r2SCAN gives SrAuSb in P6₃/mmc a volume of the unit cell of 169.6 Å³ and a number of atoms in the cell of 6. MACE-MPA-0 (machine-learned potential) predicts that Sr₃Zr₂RuO₉ in P3̄m1 has a volume of the unit cell (15 atoms) of 209.6 Å³. PET-MAD-S 1.6 (machine-learned potential) gives Na₂VBiO₆ in R3 a volume of the unit cell (hexagonal axes) of 380.9 Å³ and a number of formula units Z of 3. SevenNet-l3i5 (machine-learned potential) predicts that ScBi₂RuO₆ in R3 has a volume of the unit cell (hexagonal axes) of 400.8 Å³ and a number of formula units Z of 3. PBEsol gives Ir₂PdAl₃ in P4/mmm a volume of the unit cell (Z = 1) of 81.89 Å³. TM gives Al₆N₄AsP in Cm a volume of the unit cell of 314.7 Å³, a number of atoms in the cell of 24 and a volume per atom of 13.11 Å³. rVV10 predicts that NbMoS₄ in R3m has a volume of the unit cell (hexagonal axes) of 343.6 Å³, a number of atoms in the cell of 18 and a volume per atom of 19.09 Å³. PBEsol gives Rb₂TiBr₄Cl₂ in I4/mmm a volume of the unit cell of 537.9 Å³ and a number of atoms in the cell of 18. r2SCAN+rVV10 gives BaNbF₇ in P2₁/m a volume of the unit cell (Z = 2) of 254.3 Å³ and a volume per atom of 14.13 Å³. MACE-MPA-0 (machine-learned potential) gives BaPtSi₃ in I4mm a volume of the unit cell of 200.3 Å³, a number of atoms in the cell of 10 and a volume per atom of 20.03 Å³. r2SCAN+D3(BJ) predicts that CaIn₂Bi₂ in P6₃/mmc has a volume of the unit cell (Z = 2) of 336.7 Å³. r2SCAN predicts that YPd₂Ga in R3̄m has a volume of the unit cell (hexagonal axes, 12 atoms) of 224.4 Å³. PET-MAD-S 1.6 (machine-learned potential) predicts that Sn₄SSeTe₂ in Cmmm has a volume of the unit cell (16 atoms) of 473.4 Å³. PBE predicts that NbHfSiGe in Pmmm has a volume of the unit cell (4 atoms) of 69.34 Å³. PBEsol predicts that ZrNi₂Si₅ in I4/mmm has a volume of the unit cell (16 atoms) of 215.8 Å³. HSE06+D3 gives ScInCl₄Br₂ in C2 a volume of the unit cell (Z = 2) of 464.3 Å³. r2SCAN predicts that Sc2TcAg in Fm-3m has a volume of the unit cell of 287.5 Å³ and a number of atoms in the cell of 16. vdW-DF3-opt1 gives dimolybdenum nitride (Mo₂N) in R3̄m a volume of the unit cell (hexagonal axes) of 106.8 Å³ and a number of formula units Z of 3. PBEsol+D3(BJ) predicts that CH₃SiNO in Pnma has a volume of the unit cell (28 atoms) of 308.0 Å³ and a volume per atom of 11.00 Å³. PBE gives GeSi₅N₈ in Pm a volume of the unit cell of 153.9 Å³ and a number of atoms in the cell of 14. LDA predicts that WMo₃TeS₇ in Pm has a volume of the unit cell of 219.1 Å³ and a number of formula units Z of 1. r2SCAN predicts that CaCo₂GeN in Cmcm has a volume of the unit cell of 270.2 Å³ and a number of atoms in the cell of 20. vdW-DF-C09 predicts that Cu3Au-type ScIr₃ has a volume of the unit cell of 59.23 Å³, a number of atoms in the cell of 4 and a volume per atom of 14.81 Å³. PET-OMAD-S (machine-learned potential) gives Ga₄PSb₃ in Cmmm a volume of the unit cell (16 atoms) of 343.3 Å³.